{"compound": "LiGdNiPb", "space_group": "F-43m", "method": "DFT-r2SCAN", "sizes of spin moments (with spin-orbit coupling, Gd) [μB]": 7.08}
{"compound": "orthorhombic Au2 Mn3 Pd3", "space_group": "Pmmm, No. 47", "method": "DFT-r2SCAN", "sizes of spin moments (with spin-orbit coupling, Mn) [μB]": 4.19, "net spin moment (with spin-orbit coupling) [μB per formula unit]": 4.91}
{"compound": "monoclinic Ca2 Mo1 O6 Ta1", "space_group": "P2₁/m, No. 11", "method": "r2SCAN+U", "sizes of spin moments (with spin-orbit coupling, Mo) [μB]": 1.61}
{"compound": "rhombohedral Te8 Tl3 U1 Y3", "space_group": "R3̄m, No. 166", "method": "r2SCAN+rVV10", "sizes of spin moments (with spin-orbit coupling, U) [μB]": 2.05, "net spin moment (with spin-orbit coupling) [μB per formula unit]": 1.93}
{"compound": "monoclinic Am1 B2 Ba2 O6", "space_group": "C2/m, No. 12", "method": "DFT-r2SCAN", "sizes of spin moments (with spin-orbit coupling, Am) [μB]": 5.91, "net spin moment (with spin-orbit coupling) [μB per formula unit]": 6.84}
{"compound": "monoclinic Ag1 Ba2 O6 Pu1", "space_group": "C2/m, No. 12", "method": "r2SCAN+U", "sizes of spin moments (with spin-orbit coupling, Pu) [μB]": 1.23}
{"compound": "Na2Cr2TiTe6", "space_group": "C2/m", "method": "r2SCAN+rVV10", "sizes of spin moments (with spin-orbit coupling, Cr) [μB]": 3.15, "sizes of spin moments (with spin-orbit coupling, Ti) [μB]": 0.27, "net spin moment (with spin-orbit coupling) [μB per formula unit]": 6.12}
{"compound": "AmO2(H2AsO4)2·H2O", "space_group": "C2/c", "method": "r2SCAN+rVV10", "sizes of spin moments (with spin-orbit coupling, Am) [μB]": 2.42, "net spin moment (with spin-orbit coupling) [μB per formula unit]": 2.88}
{"compound": "orthorhombic Ni1 O8 Pb2 Pu1", "space_group": "Cmmm, No. 65", "method": "r2SCAN+U", "sizes of spin moments (with spin-orbit coupling, Ni) [μB]": 1.70, "sizes of spin moments (with spin-orbit coupling, Pu) [μB]": 1.85}
{"compound": "orthorhombic Al1 Mn1 Pb2 S5", "space_group": "Cmc2₁, No. 36", "method": "DFT-r2SCAN", "sizes of spin moments (with spin-orbit coupling, Mn) [μB]": 3.72}
{"compound": "monoclinic Cl3 Fe1 Tl1", "space_group": "C2/c, No. 15", "method": "r2SCAN+U+rVV10", "sizes of spin moments (with spin-orbit coupling, Fe) [μB]": 3.58}
{"compound": "Tl2FePd3S6", "space_group": "P-3m1", "method": "DFT-r2SCAN", "sizes of spin moments (with spin-orbit coupling, Fe) [μB]": 2.08}
{"compound": "monoclinic Na2 Ni1 O6 Pu1", "space_group": "P2₁/c, No. 14", "method": "r2SCAN+U", "sizes of spin moments (with spin-orbit coupling, Ni) [μB]": 1.08, "sizes of spin moments (with spin-orbit coupling, Pu) [μB]": 1.13, "net spin moment (with spin-orbit coupling) [μB per formula unit]": 1.98}
{"compound": "triclinic Mg1 Mn2 O12 Sb4", "space_group": "P1, No. 1", "method": "r2SCAN+U", "sizes of spin moments (with spin-orbit coupling, Mn) [μB]": 4.14}
{"compound": "orthorhombic Cr1 Sb1 Ti1", "space_group": "Pnma, No. 62", "method": "DFT-r2SCAN", "sizes of spin moments (with spin-orbit coupling, Ti) [μB]": 0.70, "sizes of spin moments (with spin-orbit coupling, Cr) [μB]": 3.19}
{"compound": "K3USb3Se8", "space_group": "R-3m", "method": "r2SCAN+rVV10", "sizes of spin moments (with spin-orbit coupling, U) [μB]": 1.83}
{"compound": "monoclinic Cr1 I3", "space_group": "C2/m, No. 12", "method": "r2SCAN+U+rVV10", "sizes of spin moments (with spin-orbit coupling, Cr) [μB]": 3.20, "net spin moment (with spin-orbit coupling) [μB per formula unit]": 3.02}
{"compound": "orthorhombic Ba2 Ga1 Te1", "space_group": "Cmcm, No. 63", "method": "r2SCAN+rVV10", "sizes of spin moments (with spin-orbit coupling, Ga) [μB]": 0.17}
{"compound": "orthorhombic C1 Fe1 Hf3", "space_group": "Cmcm, No. 63", "method": "DFT-r2SCAN", "sizes of spin moments (with spin-orbit coupling, Fe) [μB]": 2.36}
{"compound": "monoclinic CmNbO₄", "space_group": "P2/c, No. 13", "method": "DFT-r2SCAN", "sizes of spin moments (with spin-orbit coupling, Cm) [μB]": 6.26}
{"compound": "rhombohedral Bi2 Ni1 O6 Tl1", "space_group": "R3, No. 146", "method": "r2SCAN+U", "sizes of spin moments (with spin-orbit coupling, Ni) [μB]": 1.73, "sizes of spin moments (with spin-orbit coupling, O) [μB]": 0.17, "net spin moment (with spin-orbit coupling) [μB per formula unit]": 2.99}
{"compound": "hexagonal Cr1 Nb3 Te6", "space_group": "P6₃22, No. 182", "method": "r2SCAN+rVV10", "sizes of spin moments (with spin-orbit coupling, Cr) [μB]": 3.34, "net spin moment (with spin-orbit coupling) [μB per formula unit]": 3.09}
{"compound": "Cs2TlCuF6", "space_group": "I4/mmm", "method": "r2SCAN+U", "sizes of spin moments (with spin-orbit coupling, Cu) [μB]": 0.75}
{"compound": "rhombohedral Cl6 K3 Pu1", "space_group": "R3̄, No. 148", "method": "r2SCAN+U", "sizes of spin moments (with spin-orbit coupling, Pu) [μB]": 4.56, "net spin moment (with spin-orbit coupling) [μB per formula unit]": 4.85}
{"compound": "trigonal Np1 O9 Rb3 U2", "space_group": "P3̄m1, No. 164", "method": "r2SCAN+U", "sizes of spin moments (with spin-orbit coupling, U) [μB]": 0.87, "sizes of spin moments (with spin-orbit coupling, Np) [μB]": 1.77}
{"compound": "Ca7Co4Sn13", "space_group": "P4/m", "method": "DFT-r2SCAN", "sizes of spin moments (with spin-orbit coupling, Co) [μB]": 0.54}
{"compound": "monoclinic Co2 Hf2 Sc3", "space_group": "C2/m, No. 12", "method": "DFT-r2SCAN", "sizes of spin moments (with spin-orbit coupling, Co) [μB]": 0.75}
{"compound": "rhombohedral Ca1 Co1 F6 Tl2", "space_group": "R3̄m, No. 166", "method": "r2SCAN+U", "sizes of spin moments (with spin-orbit coupling, Co) [μB]": 2.65, "net spin moment (with spin-orbit coupling) [μB per formula unit]": 3.00}
{"compound": "rhombohedral Ir1 Ni1", "space_group": "R3̄m, No. 166", "method": "DFT-r2SCAN", "sizes of spin moments (with spin-orbit coupling, Ni) [μB]": 0.82, "sizes of spin moments (with spin-orbit coupling, Ir) [μB]": 0.17}
{"compound": "monoclinic Np1 Pa1 Rb2 Se4", "space_group": "P2/m, No. 10", "method": "r2SCAN+rVV10", "sizes of spin moments (with spin-orbit coupling, Pa) [μB]": 1.21, "sizes of spin moments (with spin-orbit coupling, Np) [μB]": 3.67}
{"compound": "monoclinic Cr1 Li4 O6 Pt1", "space_group": "C2, No. 5", "method": "DFT-r2SCAN", "sizes of spin moments (with spin-orbit coupling, Cr) [μB]": 1.75, "net spin moment (with spin-orbit coupling) [μB per formula unit]": 2.01}
{"compound": "Cs2FeI4", "space_group": "P21/m", "method": "r2SCAN+U+rVV10", "sizes of spin moments (with spin-orbit coupling, Fe) [μB]": 3.57}